{"compound": "vanadium digermanide", "space_group": "I4/mcm", "method": "DFT (r2SCAN)", "unit cell volume (Z = 4) [Å³]": 191.6, "volume per atom [Å³]": 15.97}
{"compound": "CuAl", "space_group": "Pm-3m", "method": "DFT (r2SCAN)", "unit cell volume [Å³]": 25.76, "number of atoms in the cell": 2, "volume per atom [Å³]": 12.88}
{"compound": "CsBiTa2O7", "space_group": "Pmc21", "method": "hybrid DFT (HSE06)", "unit cell volume (22 atoms) [Å³]": 347.4}
{"compound": "NiFe", "space_group": "P-6m2", "method": "DFT (PBEsol)", "unit cell volume [Å³]": 21.53, "number of atoms in the cell": 2}
{"compound": "Sc₂Ge₂S₅", "space_group": "P-3m1", "method": "rev-vdW-DF2", "unit cell volume [Å³]": 186.1, "number of formula units Z": 1}
{"compound": "WReO₆", "space_group": "C2", "method": "DFT (r2SCAN)", "unit cell volume [Å³]": 534.1, "number of atoms in the cell": 32}
{"compound": "LaCrO₄Cl", "space_group": "C2/m", "method": "r2SCAN+U", "unit cell volume [Å³]": 508.5, "number of formula units Z": 4}
{"compound": "Co₃Ge₄", "space_group": "I4₁22", "method": "DFT (r2SCAN)", "unit cell volume [Å³]": 386.1, "number of formula units Z": 4}
{"compound": "C₂₀H₂₈AuS₆", "space_group": "P-1", "method": "r2SCAN+rVV10", "unit cell volume [Å³]": 547.8, "number of atoms in the cell": 55, "volume per atom [Å³]": 9.960}
{"compound": "AgAsS", "space_group": "Pnma", "method": "r2SCAN+rVV10", "unit cell volume [Å³]": 275.5, "number of atoms in the cell": 12}
{"compound": "MAX-phase V₂GaC", "method": "DFT (r2SCAN)", "unit cell volume (Z = 2) [Å³]": 94.16, "volume per atom [Å³]": 11.77}
{"compound": "InBN2", "space_group": "R3", "method": "PBE+D3(BJ)", "unit cell volume (hexagonal axes) [Å³]": 447.0, "number of formula units Z": 9, "volume per atom [Å³]": 12.42}
{"compound": "Th3UN6", "space_group": "R-3", "method": "DFT (r2SCAN)", "unit cell volume (hexagonal axes) [Å³]": 1031, "number of formula units Z": 6}
{"compound": "MgMo₂Rh₃", "space_group": "P4/mmm", "method": "DFT (r2SCAN)", "unit cell volume (6 atoms) [Å³]": 87.73}
{"compound": "KTlCu₂Cl₄", "space_group": "I222", "method": "MACE-MPA-0 (machine-learned potential)", "unit cell volume [Å³]": 472.3, "number of atoms in the cell": 16}
{"compound": "MoAl₂", "space_group": "P6/mmm", "method": "PET-OMat-S (machine-learned potential)", "unit cell volume [Å³]": 45.60, "number of formula units Z": 1}
{"compound": "Sr₃CaAu", "space_group": "Pm-3m", "method": "rSCAN", "unit cell volume [Å³]": 234.5, "number of atoms in the cell": 5, "volume per atom [Å³]": 46.90}
{"compound": "Rb₄ZnCdSiSn", "space_group": "Cm", "method": "hybrid DFT (HSE06)", "unit cell volume [Å³]": 625.0, "number of formula units Z": 2}
{"compound": "Cu2GaAlSe4", "space_group": "I-4", "method": "WC", "unit cell volume [Å³]": 351.8, "number of formula units Z": 2}
{"compound": "ε-iron monosilicide", "method": "DFT (PBE)", "unit cell volume [Å³]": 87.99, "number of formula units Z": 4, "volume per atom [Å³]": 11.00}
{"compound": "SrCdZn", "space_group": "P4/nmm", "method": "hybrid DFT (HSE06)", "unit cell volume (6 atoms) [Å³]": 169.8}
{"compound": "BaSrAg₂Au₂Sn₂Se₈", "space_group": "P2", "method": "DFT (r2SCAN)", "unit cell volume (16 atoms) [Å³]": 457.5}
{"compound": "CuAl₃", "space_group": "Cmmm", "method": "AM05", "unit cell volume [Å³]": 117.5, "number of atoms in the cell": 8}
{"compound": "RbAuS", "space_group": "Cmcm", "method": "r2SCAN+rVV10", "unit cell volume (12 atoms) [Å³]": 345.6}